Ac2C2N in C2/m
functional: r²SCAN+rVV10
surface energy for the energetically favored orientation and termination: 0.77 J/m2
work function of the most stable termination of the lowest-energy surface: 1.92 eV

O3 Sn1 Sr1 in Cmcm, no. 63, Va$_{\mathrm{O}}$, site 4c at 0 0.93 0.25
functional: DD-RSH-CAM
remark: further charges may be stable
(+2/+1) CTL above the VBM: 3.91 eV
(+2/+1) CTL below the CBM: 1.56 eV
(+1/0) CTL above the VBM: 3.99 eV
(+1/0) CTL below the CBM: 1.48 eV
(0/-2) CTL above the VBM: 5.13 eV
(0/-2) CTL below the CBM: 0.34 eV

Bi1 Cu1 S2(11$\bar{2}$0) surface in R$\bar{3}$m, no. 166, 6.3 Å film
functional: HLE16
VBM depth below vacuum: 6.14 eV

A-site-ordered BaPrMn$_2$O$_6$
functional: r²SCAN+U
remark: 4f levels left out
M$_{tot}$ (excl. 4f): 7 μB per formula unit
non-4f contribution to the magnetisation: 0.69 T
Fermi-level spin polarization in percent (4f moments excluded): 100

B1 Pt2 in Pnnm, no. 58
functional: DFT-PBEsol
min. optical phonon freq. at Γ (imag. as negative): 59.60 cm⁻¹
electron-phonon coupling constant λ: 0.365
300 K electron mean free path: 10.75 nm

Cl3 In1 Zn1 in P1, no. 1
functional: the Bethe-Salpeter equation for an X-ray absorption spectrum (on r²SCAN's bands)
remark: at one of Cl's 6 sites
X-ray absorption cross section at the first maximum of the chlorine K edge from the Bethe–Salpeter equation: 0.23 Mb

cuprous oxide (110)/SrN$_2$O$_6$(110) heterojunction
functional: r²SCAN+rVV10 with HSE06 band edges
valence band offset ΔE$_v$ (positive if lower in SrN$_2$O$_6$): 3.95 eV
conduction band offset ΔE$_c$ (positive if lower in SrN$_2$O$_6$): 0.13 eV

Na4 O4 Ti1 in P$\bar{1}$, no. 2, at 300 K
functional: DFT-r2SCAN
a-axis phonon thermal conductivity κ$_{ph}$: 3.6 W m⁻¹ K⁻¹
κ$_L$,b: 3.6 W m⁻¹ K⁻¹
lattice thermal conductivity along the c axis: 3.9 W m⁻¹ K⁻¹

Pt15AgZn4 in P4/mmm
functional: DFT-r2SCAN
mean atoms-in-molecules (AIM) basin volume for Pt: 16.5 Å3
mean atoms-in-molecules (AIM) basin volume for Ag: 13.3 Å3
mean atoms-in-molecules (AIM) basin volume for Zn: 9.7 Å3

Ca1 Hf2 O6 Sr1 in Imm2, no. 44, p-type carriers
functional: HSE06 + spin-orbit coupling
Seebeck coefficient S at T = 900 K and doping concentration 1e+18 cm⁻³: 854 μV K⁻¹
Seebeck coefficient S at T = 900 K and doping concentration 1e+19 cm⁻³: 656 μV K⁻¹
Seebeck coefficient S at T = 900 K and doping concentration 1e+20 cm⁻³: 458 μV K⁻¹
Seebeck coefficient S at T = 900 K and doping concentration 1e+21 cm⁻³: 267 μV K⁻¹

Mo1 O12 Y6 in R$\bar{3}$, no. 148
functional: DFT-r2SCAN
Fröhlich-model mass m* of valence-band holes: 3.5 m₀
Fröhlich-model mass m* of conduction electrons: 9.6 m₀

ordered Ta$_{0.8}$Nb$_{0.2}$Mo in P4/mmm, no. 123
functional: DFT-r2SCAN
density of states at the Fermi level with spin-orbit coupling: 0.57 per eV per atom

C$_{10}$H$_6$N$_{12}$O$_8$ in P2$_1$/c, no. 14
functional: r²SCAN+rVV10
⟨q$_{Bader}$⟩(C): 0.89 e
⟨q$_{Bader}$⟩(H): 0.15 e
⟨q$_{Bader}$⟩(O): -0.51 e
⟨q$_{Bader}$⟩(N): -0.48 e

Al1 La2 Si2 in P4/mbm, no. 127
functional: DFT-r2SCAN
reflection dip wavelength λ$_{dip}$: 400 nm
minimum reflectance of the dip: 51 %

Sr2Pd3In2 in C2/m
functional: DFT-r2SCAN
remark: metallic, and in good metals electrons carry most of the heat
B/G: 3.52
P-wave velocity V$_P$: 3.42 km/s
speed of sound (transverse waves): 1.55 km/s
Debye sound velocity v$_D$: 1.75 km/s
Debye temp.: 181 K
κ$_L$,min: 0.44 W m⁻¹ K⁻¹

Im-3m Na(110) on I4/mmm TiAl3(112)
functional: r²SCAN+rVV10
interfacial work of separation: 1.04 J/m2
smallest cross-interface atomic separation: 2.90 Å
work function of Na minus that of TiAl$_3$: -1.28 eV